Crystal	Symmetry	Case	Functional	Result
Hf2TiNi2Pd2As4	Pm, #6	free holes	HSE06 with spin–orbit coupling	maximum power factor divided by relaxation time at 300 K 3.3 ×10¹⁰ W/(m K² s); maximum power factor divided by relaxation time at 600 K 5.8 ×10¹⁰ W/(m K² s); maximum power factor divided by relaxation time at 900 K 5.6 ×10¹⁰ W/(m K² s)
Li3RhH6	Pnma	-	r²SCAN	average Bader volume of Li 3.6 Å^3; average Bader volume of Rh 18.7 Å^3; average Bader volume of H 9.1 Å^3
Fm-3m TaC (100)/R-3m BaNiF6 (10-10) interface	-	-	r2SCAN+rVV10	smallest cross-interface atomic separation 1.91 angstrom; interface dipole barrier -3.44 eV
intermetallic FeNi6Al	P4/mmm, #123	-	r²SCAN	elastic constant C11 289 GPa; elastic constant C12 163 GPa; elastic constant C13 166 GPa; elastic constant C33 289 GPa; elastic constant C44 153 GPa; elastic constant C66 149 GPa